Calculated properties

1. Mg4PdAu2, (0001) film, about 15 Å thick (on the ordered crystal's own axes): PBEsol calculated energy band gap 0.00 eV
2. Hg3SiTe2F6 (C2/m): r2SCAN+rVV10 calculated energy band gap 2.63 eV
3. monoclinic KNaPu2Br8 (P2/m, monoclinic): r2SCAN+rVV10 calculated energy band gap 1.07 eV
4. orthorhombic Cu2HgGeS2Te2 (Fmm2, orthorhombic): HSE06 (remark: doubtful) calculated energy band gap 0.58 eV
5. triclinic VS2I2 (P-1, triclinic): HSE06 calculated energy band gap 2.10 eV
6. triclinic In8As8OS31 (P1, triclinic): HSEsol calculated energy band gap 3.03 eV
7. cubic Na2CoF6 (Fm-3m, cubic): HSE06 calculated energy band gap 2.05 eV
8. cubic Co4HfV3 (Im-3m, cubic): HSE06 calculated energy band gap 0.00 eV
9. monoclinic Y4Fe3B6 (C2/m, monoclinic): r2SCAN calculated energy band gap 0.00 eV
10. monoclinic Hg2MgZn3S6 (Pm, monoclinic): GLLB-SC calculated energy band gap 1.91 eV
11. C9H11NO3 (P1): HSEsol calculated energy band gap 4.63 eV
12. tetragonal Ta3Nb4 (I4/mmm, tetragonal), under biaxial strain of -0.75% in the (110) plane: optB86b-vdW calculated energy band gap 0.00 eV
13. rhombohedral LiNbCl6 (R-3, rhombohedral): HSE06 calculated energy band gap 3.13 eV
14. rhombohedral Ba2BiBr (R-3m, rhombohedral): HSE06 calculated energy band gap 1.46 eV
15. orthorhombic SnS2 (Pnnm, orthorhombic), in the PbS2 lattice: r2SCAN50 calculated energy band gap 2.74 eV [experiment: unstrained SnS2 (CdI2 type, P-3m1): band gap = 2.22 eV (single crystal, 300 K, indirect, allowed transitions, optical absorption)]
16. orthorhombic NiC6N2H4Br2 (Pmc21, orthorhombic): HSE06 calculated energy band gap 2.77 eV
17. MgCdO2 (R3m), +2.4% biaxial strain in the (0001) plane: B1WC calculated energy band gap 2.00 eV
18. ZrTa2SnSe8 (P2/m), +2% uniaxial strain along [010], other dimensions held: LDA calculated energy band gap 0.00 eV
19. Y5Tc2O12 (C2/m): r2SCAN calculated energy band gap 0.16 eV
20. PbIn2PaCl8 (P2/m): HSE06 calculated energy band gap 3.23 eV
21. orthorhombic FeAlSi2 (Cmcm, orthorhombic): optB86b-vdW calculated energy band gap 0.00 eV
22. N-phase NaNbO3: HSE06 calculated energy band gap 4.30 eV [experiment: NaNbO3 (Pbcm): band gap = 3.48 eV]
23. tetragonal Mg2CdZnO4 (I-42m, tetragonal): evGW0 calculated energy band gap 3.96 eV
24. trigonal Sr2MgSe3 (P-3m1, trigonal): DD-r2SCANH calculated energy band gap 3.73 eV
25. monoclinic Ba2Y2Zn8O13 (Cm, monoclinic): HSE06 calculated energy band gap 3.21 eV
26. C6H16Ga2Cl4N2 (P-1): r2SCAN+D3(BJ) calculated energy band gap 5.24 eV
27. tetragonal HgAu2F8 (P4/mcc, tetragonal): GW (G₀W₀@r2SCAN) calculated energy band gap 4.95 eV
28. triclinic C6H10N2O2 (P-1, triclinic): r2SCAN+rVV10 calculated energy band gap 4.79 eV
29. orthorhombic PbMg3SeTe3 (Pmm2, orthorhombic): r2SCAN calculated energy band gap 1.60 eV
30. AgCr4NiSe8 (F-43m): HSE06 (remark: doubtful) calculated energy band gap 0.00 eV
31. LaInS2 (R-3m), at 0.5 GPa: HSE06 calculated energy band gap 2.11 eV
32. rhombohedral Sr2NiSi (R3m, rhombohedral): HSE06 calculated energy band gap 0.00 eV